Calculations on FeMn2S3 [No. 119] with r²SCAN yield a total magnetic moment of 0.00 μB per formula unit.
Calculations on SnBaNa2S4 [No. 121] with r²SCAN+rVV10 yield a magnetic moment of 0.00 μB per formula unit.
Calculations on Bi4ThCa [No. 63] with r²SCAN+rVV10 yield a total spin moment of 0.00 μB/formula unit.
With PBE+U, we obtain for SnMnBO4 [Pnma] (remark: another spin order may be lower) a total spin moment of 4.00 μB/formula unit.
With r²SCAN+rVV10, we obtain for half-Heusler LiMgSb [F-43m] a net moment of 0.00 μB/formula unit.
With r²SCAN+rVV10, we obtain for Mg3SiPN5 [No. 14] a net magnetic moment of 0.00 μB per formula unit.
Calculations on Na2W4O13 [P-1] with r²SCAN yield a net moment of 0.00 μB per formula unit.
Calculations on LuZrCo4 [F-43m] with PBEsol yield a magnetic moment per formula unit of 0.00 μB.
With PBEsol, we obtain for Ti2NbIn [Fm-3m] a net magnetic moment of 0.00 μB per formula unit.
Calculations on CrFeC2 [P-6m2] with BLYP (remark: another spin order may be lower) yield a total spin moment of 2.25 μB/formula unit.
With PBEsol+SOC, we obtain for InCo2Y2 [No. 71] a total magnetic moment per formula unit of 0.44 μB.
Calculations on ZnBaOSe [No. 186] with r²SCAN yield a magnetic moment of 0.00 μB per formula unit.
With r²SCAN, we obtain for Ni2V2CaBaSb4 [No. 21] (remark: another spin order may be lower) a net magnetic moment of 3.10 μB/formula unit.
With r²SCAN, we obtain for CrTe2 (chromium ditelluride) [No. 205] (remark: other calculations of this phase find no net moment) a net magnetic moment of 2.96 μB per formula unit.
Calculations on CrNaTe2 [No. 164] with HISS (remark: other calculations of this phase find no net moment) yield a magnetic moment of 3.0 μB per formula unit.
With PBEsol, we obtain for In3Li2 [No. 83] a net moment of 0.00 μB per formula unit.
With r²SCAN, we obtain for CrLiCs2F6 [No. 164] a net magnetic moment of 3.0 μB per formula unit.
With PBE, we obtain for CoFe6Hf4Ge6 [No. 229] (remark: another spin order may be lower) a net magnetic moment of 4.88 μB/formula unit.
With r²SCAN, we obtain for RbNbAs2O8 [No. 12] a net moment of 0.00 μB/formula unit.
With HSEsol, we obtain for AlLaN2 [No. 152] a net magnetic moment per formula unit of 0.00 μB.
With PBE+U, we obtain for ZrFeTlF7 [No. 63] (remark: another spin order may be lower) a total magnetic moment of 4.0 μB per formula unit.
Calculations on InGe4SeI2 [P-3m1] with r²SCAN+rVV10 yield a magnetic moment of 0.00 μB/formula unit.
With TM, we obtain for CuPd4CoW2 [No. 123] (remark: another spin order may be lower) a magnetic moment per formula unit of 3.37 μB.
Calculations on ZnCu2SiO4 [No. 7] with r²SCANh yield a magnetic moment of 0.00 μB/formula unit.